DFT results

K2NiF4-type Ba₂ZrS₄ | DD-r2SCANH with spin-orbit coupling | excess of the smallest direct bandgap over the fundamental bandgap at the DD-r2SCANH level 0.11 eV
Ag₃BO₃ (silver(I) orthoborate) in R3̄c | DD-r2SCANH with spin-orbit coupling | excess of the smallest direct bandgap over the fundamental bandgap at the DD-r2SCANH level 0.13 eV
Ca₂ScNbO₆ (calcium scandium niobium oxide) in P2₁/c | DD-r2SCANH with spin-orbit coupling | excess of the smallest direct bandgap over the fundamental bandgap at the DD-r2SCANH level 0.00 eV
Ba2OTe in P4/nmm | DD-r2SCANH with spin-orbit coupling | excess of the smallest direct bandgap over the fundamental bandgap at the DD-r2SCANH level 0.00 eV
HoAlO3 in Pnma | DD-r2SCANH (remark: 4f levels left out) | excess of the smallest direct bandgap over the fundamental bandgap at the DD-r2SCANH level 0.04 eV
Fe4GeC12O12S4 in P-1 | DD-r2SCANH with spin-orbit coupling | excess of the smallest direct bandgap over the fundamental bandgap at the DD-r2SCANH level 0.02 eV